DFT results

C15H12N4O2 in P-1, triclinic
functional: r2SCAN+rVV10
N 2p orbital occupancy per atom: 2.8
mean energy of the filled nitrogen 2p states measured from the valence band edge: -6.03 eV